DFT results

According to r2SCAN+U+rVV10, Tl2Cu3Br8 (space group C2/m) has an E$_{hull}$ of 92 meV atom⁻¹, a total DOS at the Fermi energy of 0.34 per eV per atom, a Sommerfeld parameter γ from the bare DOS at E$_{F}$ of 10.3 mJ/(mol K²), a calculated density of 5.89 g/cc and a formation energy with SOC of -0.498 eV/atom.
According to r2SCAN, Fe2Rh3 (space group I4/mmm) has an E$_{hull}$ of 12 meV atom⁻¹, a cohesive energy of 5.31 eV/atom, a total DOS at the Fermi energy of 0.27 per eV per atom, a Sommerfeld parameter γ from the bare DOS at E$_{F}$ of 3.25 mJ/(mol K²) and a calculated density of 10.23 g/cc.
According to r2SCAN, ordered Ta$_{0.5}$Nb$_{0.5}$Pd$_{2}$ (space group Pmmm) has an E$_{hull}$ of 1 meV atom⁻¹, a cohesive energy of 5.58 eV/atom, a total DOS at the Fermi energy of 0.58 per eV per atom, a Sommerfeld parameter γ from the bare DOS at E$_{F}$ of 4.14 mJ/(mol K²), a calculated density of 12.44 g/cc and a formation energy with SOC of -0.444 eV/atom.
According to r2SCAN, Ba2Zn3Al4Sn (space group P-4m2) has an E$_{hull}$ of 59 meV atom⁻¹, a cohesive energy of 2.91 eV/atom, a total DOS at the Fermi energy of 0.37 per eV per atom, a Sommerfeld parameter γ from the bare DOS at E$_{F}$ of 8.7 mJ/(mol K²), a calculated density of 4.97 g/cc and a formation energy with SOC of -0.297 eV/atom.
At the r2SCAN level, SrNb$_{2}$Ir$_{2}$ (space group I4/mmm) shows an E$_{hull}$ of 0.0 meV atom⁻¹, a cohesive energy of 6.28 eV/atom, a total DOS at the Fermi energy of 0.52 per eV per atom, a Sommerfeld parameter γ from the bare DOS at E$_{F}$ of 6.15 mJ/(mol K²), a calculated density of 10.26 g/cc and a formation energy with SOC of -0.497 eV/atom.
At the r2SCAN level, HfNbNiSi$_{2}$ (space group C2/m) shows an E$_{hull}$ of 27 meV atom⁻¹, a cohesive energy of 6.18 eV/atom, a total DOS at the Fermi energy of 0.46 per eV per atom, a Sommerfeld parameter γ from the bare DOS at E$_{F}$ of 5.45 mJ/(mol K²), a calculated density of 8.67 g/cc and a formation energy with SOC of -0.821 eV/atom.
At the r2SCAN level, ScRhIr6 (space group Fm-3m) shows an E$_{hull}$ of 17 meV atom⁻¹, a cohesive energy of 6.90 eV/atom, a total DOS at the Fermi energy of 0.65 per eV per atom, a Sommerfeld parameter γ from the bare DOS at E$_{F}$ of 12.24 mJ/(mol K²), a calculated density of 18.63 g/cc and a formation energy with SOC of -0.371 eV/atom.
According to r2SCAN, Sc$_{6}$CoIr$_{5}$ (space group Cmmm) has an E$_{hull}$ of 0.0 meV atom⁻¹, a cohesive energy of 6.38 eV/atom, a total DOS at the Fermi energy of 0.19 per eV per atom, a Sommerfeld parameter γ from the bare DOS at E$_{F}$ of 5.5 mJ/(mol K²), a calculated density of 10.86 g/cc and a formation energy with SOC of -0.990 eV/atom.
At the r2SCAN level, ordered Sr$_{0.5}$Ca$_{0.5}$Si (space group Pmc2$_{1}$) shows an E$_{hull}$ of 25 meV atom⁻¹, a cohesive energy of 3.86 eV/atom, a total DOS at the Fermi energy of 0.30 per eV per atom, a Sommerfeld parameter γ from the bare DOS at E$_{F}$ of 1.40 mJ/(mol K²) and a calculated density of 2.97 g/cc.
According to r2SCAN, Hf$_{4}$InC$_{2}$Bi (space group P$\bar{6}$m2) has an E$_{hull}$ of 34 meV atom⁻¹, a cohesive energy of 6.40 eV/atom, a total DOS at the Fermi energy of 0.24 per eV per atom, a Sommerfeld parameter γ from the bare DOS at E$_{F}$ of 4.56 mJ/(mol K²), a calculated density of 12.35 g/cc and a formation energy with SOC of -0.723 eV/atom.
At the r2SCAN+rVV10 level, FrAmTe$_{2}$ (space group R$\bar{3}$m) shows an E$_{hull}$ of 14 meV atom⁻¹, a total DOS at the Fermi energy of 0.76 per eV per atom, a Sommerfeld parameter γ from the bare DOS at E$_{F}$ of 7.20 mJ/(mol K²), a calculated density of 7.16 g/cc and a formation energy with SOC of -1.420 eV/atom.
At the r2SCAN level, Ba$_{2}$AmOsO$_{6}$ (space group Fm$\bar{3}$m) shows an E$_{hull}$ of 0.0 meV atom⁻¹, a cohesive energy of 5.73 eV/atom, a total DOS at the Fermi energy of 0.08 per eV per atom, a Sommerfeld parameter γ from the bare DOS at E$_{F}$ of 1.9 mJ/(mol K²), a calculated density of 8.80 g/cc and a formation energy with SOC of -2.607 eV/atom.